DFT results

Compound; Space group; System; Method; Lowest direct exciton binding energy [eV]; Energy of the first bright exciton [eV]; 589 nm refractive index with excitonic contributions included
H4 Si1; No. 217; at a pressure of 1 GPa; HSE06+BSE; 1.487; 6.463; 1.858
B2 O3 Pb1 S3 Zr1; No. 1; -; HSE06+BSE; 0.499; 2.926; 2.655